## stishovite (SiO2) in P4_2/mnm
PET-OMat-S (machine-learned potential) results
volume of the unit cell (6 atoms): 48.27 Å³

## BaIn2O4 in Fd-3m
r2SCAN meta-GGA results
unit cell volume (56 atoms): 899.9 Å³
volume per atom: 16.07 Å³

## Ta2W in I4/mmm
r²SCAN+SOC results
unit cell volume (6 atoms): 103.4 Å³

## BaMgPt in P4/nmm
r2SCAN meta-GGA results
cell volume V (6 atoms): 163.1 Å³

## NaCl-type InP
r2SCAN meta-GGA results
cell volume: 166.0 Å³
number of formula units Z: 4

## NaSbTe2 in P3m1
DFT (PBEsol) results
volume of the unit cell: 152.5 Å³
number of formula units Z: 1

## SrW2S6 in C2/m
PET-OMAD-S (machine-learned potential) results
unit cell volume: 416.1 Å³
number of formula units Z: 2

## YFe3Co2 in Imm2
r2SCAN meta-GGA results
volume of the unit cell: 169.7 Å³
number of atoms in the cell: 12
volume per atom: 14.14 Å³

## CoO in Cmc2_1
MACE-MPA-0 (machine-learned potential) results
remark: doubtful: it relaxed to a cell whose proportions differ from the given one's by over 8%
volume of the unit cell: 99.54 Å³
number of atoms in the cell: 8

## Sr2VI6 in R-3
DFT (PBE) results
conventional cell volume (hexagonal axes): 1273 Å³
number of atoms in the cell: 27
volume per atom: 47.13 Å³

## Mn2Co4AlSi in R-3m
r2SCAN meta-GGA results
unit-cell volume (hexagonal axes, Z = 3): 266.1 Å³
volume per atom: 11.09 Å³

## PbWSe4 in P2/m
vdW-DF-cx results
unit cell volume: 147.8 Å³
number of atoms in the cell: 6